DFT results

R-3m Bi2Se3(0001) on R-3m KDyS2(0001) by r²SCAN+rVV10 with HSE06 band edges (remark: 4f levels left out) => valence offset (film less substrate) -1.16 eV, conduction offset (film less substrate) -4.10 eV
I4/mmm Na3PaF8(112) on Fd-3m Si(111), fit 2 by r²SCAN+rVV10 with HSE06 band edges => valence offset (film less substrate) -5.01 eV, conduction offset (film less substrate) 0.187 eV
MgI₂ (0001) on VS₄ (111̄) by r²SCAN+rVV10 with HSE06 band edges => valence offset (film less substrate) -1.35 eV, conduction offset (film less substrate) 1.23 eV
Mg₂V₂O₇ (010) on Y₂MoO₆ (110) by r²SCAN+rVV10 with HSE06 band edges => valence offset (film less substrate) -1.04 eV, conduction offset (film less substrate) -0.148 eV
C2/c LuNbO4(110) on Fm-3m SrSe(100) by r²SCAN+rVV10 with HSE06 band edges => valence offset (film less substrate) -2.13 eV, conduction offset (film less substrate) 0.13 eV
Ca₂SnO₄ (010) on InP (110) by r²SCAN+rVV10 with HSE06 band edges => valence offset (film less substrate) -2.72 eV, conduction offset (film less substrate) 0.376 eV
ZnGeN₂ (010) on Bi₂Te₃ (0001) by r²SCAN+rVV10 with HSE06 band edges => valence offset (film less substrate) -0.832 eV, conduction offset (film less substrate) 2.17 eV
ZnP₂ (001) on IrF₃ (101̄4) by r²SCAN+rVV10 with HSE06 band edges => valence offset (film less substrate) 0.229 eV, conduction offset (film less substrate) -0.876 eV
4H SiC (0001)A on CaMg₂N₂ (0001) by r²SCAN+rVV10 with HSE06 band edges => valence offset (film less substrate) 0.810 eV, conduction offset (film less substrate) 0.645 eV
InSb (110) on Si (111), coincidence cell 4 by r²SCAN+rVV10 with HSE06 band edges => valence offset (film less substrate) 0.0789 eV, conduction offset (film less substrate) -0.948 eV [experiment: the interface of Si with InSb: valence band offset = 0 eV (in size), conduction band offset = 0.94 eV (Si's edge is the higher, (110) face, amorphous Si on InSb(110), photoemission)]
R-3m SrZrN2(10-14) on P2/c InNbO4(11-1) by r²SCAN+rVV10 with HSE06 band edges => valence offset (film less substrate) 2.46 eV, conduction offset (film less substrate) -1.26 eV
InSe (0001) (P6₃/mmc) on AgGaSe₂ (101), coincidence cell 2 by r²SCAN+rVV10 with HSE06 band edges => valence offset (film less substrate) -0.189 eV, conduction offset (film less substrate) -0.455 eV
InN (101̄0) on PbZrO₃ (011), coincidence cell 3 by r²SCAN+rVV10 with HSE06 band edges => valence offset (film less substrate) 0.425 eV, conduction offset (film less substrate) -2.42 eV
trigonal SiO₂ (011̄1) on Sr₃SiO (010) by r²SCAN+rVV10 with HSE06 band edges => valence offset (film less substrate) -5.72 eV, conduction offset (film less substrate) 1.46 eV
MgS (100) on GaSb (110) by r²SCAN+rVV10 with HSE06 band edges => valence offset (film less substrate) -1.33 eV, conduction offset (film less substrate) 1.89 eV
InSe (0001) (P6₃/mmc) on RbErO₂ (0001) by r²SCAN+rVV10 with HSE06 band edges (remark: 4f levels left out) => valence offset (film less substrate) -0.83 eV, conduction offset (film less substrate) -4.80 eV
BeTe (100) on ZnSnP₂ (100), coincidence cell 2 by r²SCAN+rVV10 with HSE06 band edges (remark: not checked against measurements) => valence offset (film less substrate) -0.29 eV, conduction offset (film less substrate) 0.38 eV
Ba₂ZrO₄ (001) on GaAs (110) by r²SCAN+rVV10 with HSE06 band edges => valence offset (film less substrate) -1.92 eV, conduction offset (film less substrate) 1.39 eV
InGaAs₂ (112) [zincblende (110)] on Bi₂O₂Se (103) by r²SCAN+rVV10 with HSE06 band edges => valence offset (film less substrate) 0.755 eV
FeBO₃ (0001) on hexagonal BN (0001) by r²SCAN+rVV10 with HSE06 band edges => valence offset (film less substrate) -2.10 eV, conduction offset (film less substrate) -3.88 eV
AlInAs₂ (100) [zincblende (110)] on AgInS₂ (110), coincidence cell 2 by HSE06 (remark: not checked against measurements) => valence offset (film less substrate) 0.94 eV, conduction offset (film less substrate) 0.89 eV
I4/mcm TlInSe2(211) on C2/m Ga2O3(100) by r²SCAN+rVV10 with HSE06 band edges => valence offset (film less substrate) 3.25 eV
HfO₂ (010) (Pbca) on rhombohedral Ga₂O₃ (011̄2) by r²SCAN+rVV10 with HSE06 band edges => valence offset (film less substrate) 0.487 eV, conduction offset (film less substrate) 1.86 eV [experiment: the interface of HfO2 with Ga2O3: valence band offset = 0.5 eV (HfO2's edge is the higher, single crystal, HfO2 by ALD, XPS Kraut method); the interface of HfO2 with Ga2O3 (β): conduction band offset = 1.3 eV (in size, (-201) face, electrical and XPS)]
cubic HfO₂ (110) on MgTi₂O₅ (001) by r²SCAN+rVV10 with HSE06 band edges => valence offset (film less substrate) 0.683 eV, conduction offset (film less substrate) 1.66 eV
ZnTe (110) on InGaAs₂ (100) [zincblende (110)], coincidence cell 3 by r²SCAN+rVV10 (remark: this method missed its lab check) => valence offset (film less substrate) -0.17 eV, conduction offset (film less substrate) 1.18 eV
MgBr₂ (0001) on GaP (111)A, coincidence cell 2 by r²SCAN+rVV10 with HSE06 band edges => valence offset (film less substrate) -3.46 eV, conduction offset (film less substrate) -0.210 eV
YN (100) on Sr₃GeO (010), coincidence cell 3 by r²SCAN+rVV10 with HSE06 band edges => valence offset (film less substrate) -1.57 eV, conduction offset (film less substrate) -1.17 eV
P-1 HfZrO4(001) [baddeleyite (001)] on Pbcm TlF(100) by r²SCAN+rVV10 with HSE06 band edges => valence offset (film less substrate) -1.09 eV, conduction offset (film less substrate) 0.78 eV
P213 OsSi(110) on F-43m ZnS(110) by r²SCAN+rVV10 with HSE06 band edges => valence offset (film less substrate) 2.08 eV, conduction offset (film less substrate) -0.528 eV
ZnO (101̄0) on triclinic HfZrO₄ (101) [baddeleyite (-101)] by r²SCAN+rVV10 with HSE06 band edges => valence offset (film less substrate) 0.266 eV, conduction offset (film less substrate) -2.58 eV
SrCuAs (101̄2) on WSe₂ (0001), coincidence cell 2 by r²SCAN+rVV10 with HSE06 band edges => valence offset (film less substrate) 1.25 eV, conduction offset (film less substrate) 0.357 eV
cubic GaN (111)B on BP (111)A, coincidence cell 4 by r²SCAN+rVV10 (remark: not checked against measurements) => valence offset (film less substrate) -1.82 eV, conduction offset (film less substrate) -1.05 eV